[vdW-DF2] cubic Laves phase GdFe₂: unit cell volume (Z = 8) = 421.2 Å³